formula	space group	functional	real dielectric function ε_1(633 nm)	imaginary part of the dielectric constant at a wavelength of 633 nm
Zr4IrCu	I422	r2SCAN	-5.1	21
Zr6PtC4	Cmcm	r2SCAN	2.1	12
Y4N3	I4/mmm	r2SCAN	2.9	4.8
CaPt4Sn2	P42/mnm	r2SCAN	-4.2	20
Hf3Pd2Al7	R-3m	r2SCAN	5.9	26
Sc4RhAg	F-43m	r2SCAN	1.1	26
Zr3PdPt2Al3	P-62m	r2SCAN	5.4	33
LaPt2P2	P4/nmm	r2SCAN	3.7	15
LaPt2Al	Pnma	r2SCAN	0.16	23
Ru2ZrSn	P4/mmm	r2SCAN	17	19
Mg4AuGa3	P4/mmm	r2SCAN	-28	5.8
CaPd3	Pm-3m	r2SCAN	-0.86	14